Computed values

Rb₂H₄TeO₆ (C2/c); r²SCAN+rVV10; avg. Bader charge (Rb): 0.89 e; avg. Bader charge (H): 0.62 e; avg. Bader charge (Te): 3.40 e; avg. Bader charge (O): -1.28 e
Ni₄CeLi (F4̄3m); r²SCAN; avg. Bader charge (Li): 0.85 e; avg. Bader charge (Ce): 1.23 e; avg. Bader charge (Ni): -0.52 e
Sr7Ag2Au2 (Imm2); r²SCAN; avg. Bader charge (Sr): 1.17 e; avg. Bader charge (Ag): -1.85 e; avg. Bader charge (Au): -2.24 e
Ba3LaInS6 (R-3c); r²SCAN+rVV10; avg. Bader charge (Ba): 1.49 e; avg. Bader charge (La): 1.88 e; avg. Bader charge (In): 1.38 e; avg. Bader charge (S): -1.29 e
KCuPuS3 (Cmcm); r²SCAN; avg. Bader charge (K): 0.84 e; avg. Bader charge (Cu): 0.48 e; avg. Bader charge (Pu): 1.91 e; avg. Bader charge (S): -1.08 e
Zn₂Ni₅GeB₂ (P4/mbm); r²SCAN; avg. Bader charge (Ni): -0.11 e; avg. Bader charge (Zn): 0.56 e; avg. Bader charge (Ge): -0.04 e; avg. Bader charge (B): -0.28 e
ordered Na₁.₅Li₀.₅NpSe₃ (C2/m); r²SCAN+rVV10; avg. Bader charge (Na): 0.86 e; avg. Bader charge (Li): 0.91 e; avg. Bader charge (Np): 1.92 e; avg. Bader charge (Se): -1.22 e
FeSe₄O₁₀ (Pnc2); r²SCAN+U; avg. Bader charge (Fe): 2.04 e; avg. Bader charge (Se): 2.16 e; avg. Bader charge (O): -1.07 e
YK₃I₆ (R3̄); r²SCAN+rVV10; avg. Bader charge (K): 0.84 e; avg. Bader charge (Y): 1.99 e; avg. Bader charge (I): -0.75 e
SnAu₂MgSr (I4̄m2); r²SCAN; avg. Bader charge (Sr): 1.45 e; avg. Bader charge (Mg): 1.53 e; avg. Bader charge (Au): -1.47 e; avg. Bader charge (Sn): -0.04 e
MgZr2Au (P4mm); r²SCAN; avg. Bader charge (Mg): 1.21 e; avg. Bader charge (Au): -1.81 e
Heusler AlZrCu₂; r²SCAN; avg. Bader charge (Cu): -1.16 e; avg. Bader charge (Zr): 1.46 e; avg. Bader charge (Al): 0.85 e
Mn12Ge4N3 (P4/m); r²SCAN; avg. Bader charge (Mn): 0.74 e; avg. Bader charge (Ge): -0.98 e; avg. Bader charge (N): -1.67 e
MgPdIn (Pnma); r²SCAN; avg. Bader charge (Mg): 1.56 e; avg. Bader charge (Pd): -1.50 e; avg. Bader charge (In): -0.05 e
LaCuZnGe2 (I-4m2); r²SCAN; avg. Bader charge (La): 1.50 e; avg. Bader charge (Cu): -0.17 e; avg. Bader charge (Zn): 0.12 e; avg. Bader charge (Ge): -0.73 e
Cu₅CaSi₂ (Immm); r²SCAN; avg. Bader charge (Ca): 1.40 e; avg. Bader charge (Cu): -0.20 e; avg. Bader charge (Si): -0.19 e